Compound	Space group	Theory	States at the Fermi level [per eV per atom]
AgPtAsO6	P-31c	r²SCAN	0.28
La3Pd2Al4	C2/m	r²SCAN	0.71
Co<sub>2</sub>Fe<sub>5</sub>	P-1, triclinic	r²SCAN	0.36
AuInRh<sub>2</sub>	Fm-3m, cubic	r²SCAN	1.02
Li2MnTiSe4	P2/m	r²SCAN	0.15
AgPdPtSc	Pmmm, orthorhombic	r²SCAN	0.15
S<sub>6</sub>Sn<sub>2</sub>TiV<sub>2</sub>	C2/m, monoclinic	r²SCAN	0.26
IrRh<sub>2</sub>Ti	P4/mmm, tetragonal	r²SCAN	0.71